We ran PBEsol+DMFT on a (100)-oriented surface of Co-Pt-Ni compound Co4Pt4Ni (space group I4/mmm, tetragonal) (film 7.9 angstroms in thickness) and found that its electronic specific heat coefficient is 190.35 mJ/(mol K²).